DFT results

When BiMgO(AsO4) [P-1] is calculated with DFT (r2SCAN), the nearest-neighbour As–O distance is 1.67 Å, the nearest-neighbour Mg–O distance is 2.03 Å and the nearest-neighbour Bi–O distance is 2.10 Å. When KCuTiS3 [P21/m] is calculated with DFT (r2SCAN), the nearest-neighbour Cu–S distance is 2.24 Å, the nearest-neighbour Ti–S distance is 2.38 Å and the nearest-neighbour K–S distance is 3.15 Å. We ran DFT (r2SCAN) on TaZn3Ga3 [R-3m] and found that its nearest-neighbour Ta–Ga distance is 2.70 Å and its closest Zn–Zn contact distance is 2.70 Å. When SrRuF6 [C2] is calculated with DFT (r2SCAN), the nearest-neighbour Ru–F distance is 1.88 Å and the nearest-neighbour Sr–F distance is 2.40 Å. We ran r2SCAN+rVV10 on Ba4AsO [Cm] and found that its nearest-neighbour Ba–O distance is 2.41 Å and its nearest-neighbour Ba–As distance is 3.16 Å. We ran r2SCAN+rVV10 on Cs3UPu2Se6 [C2/m] and found that its nearest-neighbour U–Se distance is 2.94 Å, its nearest-neighbour Pu–Se distance is 2.95 Å and its nearest-neighbour Cs–Se distance is 3.59 Å. We ran r2SCAN+rVV10 on CsLiLaCl5 [C2/c] and found that its nearest-neighbour Li–Cl distance is 2.38 Å, its nearest-neighbour La–Cl distance is 2.77 Å and its nearest-neighbour Cs–Cl distance is 3.33 Å. We ran DFT (r2SCAN) on KNOF2 [Pnma] and found that its nearest-neighbour N–O distance is 1.11 Å, its nearest-neighbour N–F distance is 1.95 Å and its nearest-neighbour K–F distance is 2.64 Å.